Calculated properties

crystal & symmetry & system & functional & remark & result \\
\hline
Ba1 S3 Te1 & Pnma, No. 62 & V_{Te} & r²SCAN+rVV10 with HSE06 band edges & - & unpaired electron count at charge +2 0.00; unpaired electron count at charge +1 1; unpaired electron count at charge 0 0.00; unpaired electron count at charge -2 0.00; unpaired electron count at charge -4 0.00 \\
Cs2 Ge1 Mg1 S4 & I-42m, No. 121 & - & BLYP+D3 & doubtful & CBM effective mass 0.51 mₑ \\
CaYSe2F & P4/nmm & - & DFT (r2SCAN) & - & average self-force constant of Ca 81 N/m; average self-force constant of Y 130 N/m; average self-force constant of Se 91 N/m; average self-force constant of F 78 N/m \\
a-TiBiOx (Ti:Bi = 91:9) & - & - & r²SCAN+rVV10 & a learned potential made the glass & vibrational specific heat (harmonic, T = 100 K) 0.215 kJ/(kg K); vibrational specific heat (harmonic, T = 150 K) 0.345 kJ/(kg K); vibrational specific heat (harmonic, T = 200 K) 0.448 kJ/(kg K); vibrational specific heat (harmonic, T = 250 K) 0.525 kJ/(kg K); vibrational specific heat (harmonic, T = 300 K) 0.582 kJ/(kg K); vibrational specific heat (harmonic, T = 400 K) 0.656 kJ/(kg K) \\
Ba2 Ca2 O1 Sb2 & I4/mmm, No. 139 & - & r²SCAN+rVV10 & without LO-TO splitting & maximum zone-center phonon frequency (no LO-TO splitting) 295 cm-1 \\
amorphous Si0.8B0.2O0.76N0.76 deposited on GaN & - & - & r²SCAN with hybrid band edges & a learned potential made the glass; this method failed a lab check: barrier for electrons & conduction band discontinuity (Si0.8B0.2O0.76N0.76 relative to GaN) 3.245 eV \\
ordered Sn0.5Ge0.5AsSe & Pnna, No. 52 & - & rVV10 & - & E_f -0.15 eV atom⁻¹ \\
Cu1 Dy1 Ge2 Ni1 & I-4m2, No. 119 & - & MACE-MPA-0 (machine-learned potential) & - & volume 16.5 A^3/atom \\
Ta3Ir4Ti & P4/mmm & - & MACE-MPA-0 (machine-learned potential) & without LO-TO splitting & maximum zone-center phonon frequency (no LO-TO splitting) 248 cm-1 \\
Pnma SrCaSi (001)/F-43m BAs (110) & - & - & r²SCAN+rVV10 & - & separation work 1.03 J/m^2; shortest film–substrate distance 2.28 Å; potential step due to the interface dipole -2.44 eV \\
CaZn2P2 & P-3m1 & on the r2SCAN structure & G0W0@r²SCAN, plus r²SCAN's shift by spin-orbit coupling & - & calculated Eg (direct) 2.03 eV \\
La1 Pt2 Y2 & P4/mbm, No. 127 & - & DFT (r2SCAN) & - & calculated energy gap including spin-orbit interaction 0.00 eV \\
YSc2GeC & P4/mmm & - & DFT (r2SCAN) & - & DOS at the Fermi level 0.47 per eV per atom \\
CrTaO4 & P2/c & - & r²SCAN+U & - & Néel temperature 16 K; magnetic ordering temperature in the mean-field approximation 26 K; Curie–Weiss θ 12 K; magnon bandwidth W 7.5 meV; maximum spin-wave velocity 0.97 km/s; slowest magnon speed 0.74 km/s \\
Au2 Zn4 Zr3 & C2/m, No. 12 & - & optB88-vdW & - & average DOS within approximately ±0.2 eV of the Fermi level 0.653 states/eV per atom \\
Al1 B1 Cu2 S4 & I-4, No. 82 & - & SevenNet-0 (machine-learned potential) & - & wavenumber of the lowest-lying optical phonon at the Brillouin zone centre (negative if imaginary) 81.63 cm-1 \\
Ba1 Mn2 O7 Si2 & C2/c, No. 15 & - & r²SCAN+U & - & electron effective mass along the b axis 0.44 mₑ; effective mass of electrons at an angle of 21° to the crystallographic a axis 0.45 mₑ; me* at 7° from [101] 0.46 mₑ \\
Ag2 Ca1 La3 & Pmc21, No. 26 & - & DFT (r2SCAN) & - & volume 31.1 A^3/atom \\
half-Heusler TiRhSb & F-43m, No. 216 & (111) facet, outermost layer Ti, subsurface Rh, from the bulk band edges & hybrid DFT (HSE06) & - & E_vac − E_VBM 4.21 eV \\
Zr4ON3F5 & P21/c & - & r²SCAN shifted to the HSE06 gap & - & refractive index n for 589 nm light polarised nearly normal to the b–c plane 2.07; refractive index for 589 nm light polarised parallel to the b-axis 2.37; principal refractive index at 589 nm (axis inclined 3° to c) 2.38 \\
Co1 Ir1 La2 Mg4 & Amm2, No. 38 & - & DFT (r2SCAN) & - & number of 5d electrons per iridium atom in filled states 8.4; occupied Ir 5d band centre relative to EF -2.39 eV \\
PbIn2NpCl8 & P2/m & - & r²SCAN+rVV10 & - & distance to the convex hull 145 meV/atom; E_coh 3.55 eV atom⁻¹; ρ 4.25 g/cm³; SOC-corrected formation energy -1.533 eV atom⁻¹ \\
Ca1 Co4 La1 & F-43m, No. 216 & neutral Ca_{Co}, 24-atom supercell, referenced to the pure elements & hybrid DFT (HSE06) & doubtful: it includes the strain energy of another functional's geometry & formation energy E_f 1.04 eV \\
Au1 Cs1 S2 Zn1 & Cmme, No. 67 & - & r²SCAN+rVV10 & - & zz component of the Cs electric-field-gradient tensor in its principal axis system 2.52 ×10²¹ V/m²; cesium electric field gradient (EFG) asymmetry parameter 0.61; magnitude of the Cs quadrupole coupling constant 0.209 MHz; frequency of the uppermost Cs NQR line 0.043 MHz; zz component of the Zn electric-field-gradient tensor in its principal axis system 1.85 ×10²¹ V/m²; zinc electric field gradient (EFG) asymmetry parameter 0.78 \\
Co1 S1 Se1 & P213, No. 198 & - & DFT (r2SCAN) & - & Co 3d projected DOS at the Fermi level (states/eV per Co atom) 0.40; Se 4p projected DOS at the Fermi level (states/eV per Se atom) 0.28; S 3p projected DOS at the Fermi level (states/eV per S atom) 0.15 \\
B1 Br1 C20 F14 & P-1, No. 2 & - & r²SCAN+rVV10 & - & magnitude of the Br quadrupole coupling constant 303 MHz; frequency of the uppermost Br NQR line 163 MHz \\
Ag1 In1 S1 Te1 & Cc, No. 9 & mobile electrons & HSE06+SOC & - & absolute Seebeck coefficient S(T = 900 K) at doping level N = 1e+18 cm⁻³ -380 μV/K; absolute Seebeck coefficient S(T = 900 K) at doping level N = 1e+19 cm⁻³ -195 μV/K; absolute Seebeck coefficient S(T = 900 K) at doping level N = 1e+20 cm⁻³ -69 μV/K \\
magnesium metavanadate (MgV2O6) & P-31m, No. 162 & - & hybrid DFT (HSE06) & - & calculated smallest direct gap 2.930 eV \\
type-II clathrate germanium & - & - & r²SCAN+SOC & The undoped crystal's own electrons and holes change the coefficient by 10 μV/K or more up to 10¹⁸ per cm³ at 900 K, and the second set's often at heavier doping and lower temperature too. Those values hang on the gap, and on giving electrons and holes the same relaxation time. r2SCAN usually makes a gap too narrow. In the DFT code and without spin-orbit coupling, HSE06 gives these bands a gap of 1.43 eV & intrinsic conductivity per unit relaxation time (σ/τ) at T = 600 K 0.00047 ×10¹⁸ per Ω m s; intrinsic conductivity per unit relaxation time (σ/τ) at T = 900 K 0.028 ×10¹⁸ per Ω m s \\
Ca1 In5 Pd6 & Cmmm, No. 65 & - & DFT (r2SCAN) & - & (ρλ)_max (worst transport axis) 13.5 ×10⁻¹⁶ Ω m² \\
As3 La8 P1 Te4 & R-3m, No. 166 & - & r²SCAN+rVV10 & - & spectral reflectance R(λ) at 450 nm 28 %; spectral reflectance R(λ) at 550 nm 28 %; spectral reflectance R(λ) at 633 nm 21 %; spectral reflectance R(λ) at 650 nm 19 % \\
Bi2 I2 S1 Se1 & Pm, No. 6 & 2D sheet, 3-layer & HSE06+D3 & - & cleavage energy Ecl 0.15 J/m^2 \\